First-principles data

vdW-DF-cx run on (11-20) Al3BN2P2 surface (P3m1), 6.6 Å thin film (remark: doubtful: it includes the strain energy of another functional's geometry) finished: E_surf = 0.98 J/m2
r2SCAN+rVV10 run on LiTlRuBr6 (P312) finished: density of states effective mass for electrons = 13 m_0, conduction band effective density of states N_c at 300 K = 1.2e+21 cm⁻³, separation between the lowest conduction band and the next one of the same spin = 0.00 eV, hole mass = 8.5 m_0, hole density-of-states effective mass = 7.2 m_0, N_v at 300 K = 4.8e+20 cm⁻³
r2SCAN+rVV10 with HSE06 band edges run on Sm2O2Se(01-11) with an Ag3Sn(001) overlayer (remark: this method failed a lab check: a barrier's change between two metals on one substrate; 4f levels left out) finished: Schottky barrier to the conduction band = 1.68 eV, Schottky barrier to the valence band = 1.29 eV
EV93 run on RbAcTe2 (P63/mmc) finished: mean clamped-ion dielectric constant = 5.115, directionally averaged long-wavelength refractive index = 2.262, n_e − n_o = -0.251
r2SCAN+rVV10 run on Y3RuBi (P21/m) finished: total spin mag. moment incl. SO coupling = 0.20 μB per formula unit
r2SCAN run on Ti4Zn5 (I4/mmm) finished: modulus of elasticity in shear = 53.6 GPa, E-modulus = 138 GPa, Poisson's ratio σ = 0.29, density = 6.23 g/cm3, B = 110 GPa, universal anisotropy index A^U = 2.1
r2SCAN run on Li3Sc5S8 (R-3m) finished: density = 2.96 g/cm3, energy relative to competing phases = -5 meV atom⁻¹, E_coh = 5.10 eV per atom, density of states at the Fermi level = 0.25 per eV per atom
r2SCAN run on GdOCl (gadolinium oxychloride) (P4/nmm), at a temperature of 600 K finished: median v_g (heat carriers, lowest-κ direction) = 1.2 km s⁻¹, κ-weighted median phonon lifetime for transport along the least conductive direction = 2.7 ps